MgSc₂S₄(110) on a Ga₂AsP(112) [zincblende (110)] substrate by r²SCAN+rVV10 with HSE06 band edges -> VBO (film − the substrate) -1.91 eV, CBO (film − the substrate) -1.06 eV
Tl₄Ru₂OCl₁₀ in I4/mmm, #139 by r²SCAN+rVV10 shifted to the HSE06 gap -> computed onset–gap separation (E_onset − E_gap) 0.38 eV, direct optical absorption onset E_onset at 10 μm⁻¹ 2.60 eV, direct optical absorption coefficient α at λ = 589 nm 0.65 per μm, ideal solar cell efficiency for a 0.5 μm thick absorber with direct absorption only 17.5 %
ZrH2Se in R3m by r²SCAN -> m_n* parallel to the (001) plane 0.46 m_e, effective electron mass in the c direction 0.81 m_e
ordered MgSiAs₀.₅P₁.₅ in C2, #5, As vacancy defect (Vac_{As}) by r²SCAN with HSE06 band edges -> no. of unpaired e⁻ (charge +3) 0.00, no. of unpaired e⁻ (charge +2) 1, no. of unpaired e⁻ (charge +1) 0.00, no. of unpaired e⁻ (charge 0) 1, no. of unpaired e⁻ (charge -1) 0.00
TmAcWO₆ in P312, #149, Mg dopant on an Ac site (Mg_{Ac}), at the defect's most favorable μ limit by r²SCAN with HSE06 band edges -> ΔH_f (E_F = E_VBM + E_g/2) 2.22 eV
CsPuTaO6 in Imma by r²SCAN+U -> magnitude of the Pu spin magnetic moment with spin-orbit coupling 1.96 μB
Sr₂InTaO₆ in C2/m, #12, N dopant on an O site (N_{O}), Wyckoff position 8j (0.04, 0.26, 0.3) by r²SCAN with HSE06 band edges (remark: further charges may be stable) -> (+2/+3) CTL above the VBM 0.96 eV, (+2/+3) CTL below the CBM 4.76 eV, (0/+2) CTL above the VBM 1.69 eV, (0/+2) CTL below the CBM 4.03 eV, (−1/0) CTL above the VBM 2.03 eV, (−1/0) CTL below the CBM 3.69 eV
IGZO in P2/m, #10, Al–vacancy complex (Al_{Zn}–Vac_{Zn}), alloy in an ordered configuration by HSE (remark: the host may rearrange around Al_Zn–v_Zn(+2); a lower state of Al_Zn–v_Zn(+2) may be missing; the host may rearrange around v_Zn(+1); a lower state of v_Zn(+1) may be missing) -> E_b (energy cost of separating the pair) for Fermi level at the valence band maximum 0.14 eV
cubic CdSe(110) on a CuAlTe₂(110) substrate, fit 4 by r²SCAN+rVV10 with dielectric-dependent hybrid r²SCAN band edges (remark: this method missed its lab check) -> VBO (film − the substrate) -0.99 eV, CBO (film − the substrate) -1.47 eV
BeZn2Te3 in Imm2 by SevenNet-0 (machine-learned potential) -> atomic volume 27.2 Å^3/atom
AgAu2PS4 in I-42m by GGA-PBEsol -> min. optical phonon freq. at Γ (imag. as negative) -41.49 cm-1
BeZnS₂ in P3m1, #156, -3% uniaxial strain parallel to [11̄00] by WC -> strain energy E_s 5.765 meV per atom, tension-positive uniaxial stress -3.494 GPa
elpasolite Cs₂KGaF₆, +2% uniaxial strain parallel to [001] by PET-OMat-S+D3(BJ) (machine-learned potential) -> strain energy E_s 1.270 meV per atom, tension-positive uniaxial stress 1.049 GPa
LaAg₆Al₂ in P4/mmm, #123 by r²SCAN -> average volume of lanthanum atoms by Bader partitioning 23.7 Å^3, average volume of silver atoms by Bader partitioning 20.5 Å^3, average volume of aluminum atoms by Bader partitioning 15.1 Å^3
Cu₅Au₄Zn in C2/m, #12 by r²SCAN -> average volume of copper atoms by Bader partitioning 11.5 Å^3, average volume of gold atoms by Bader partitioning 18.3 Å^3, average volume of zinc atoms by Bader partitioning 11.3 Å^3
Cu₂CdSnSe₂S₂ in Fmm2, #42, Co dopant on a Sn site (Co_{Sn}), at the defect's most favorable μ limit by r²SCAN with HSE06 band edges -> ΔH_f (E_F = E_VBM + E_g/2) 1.07 eV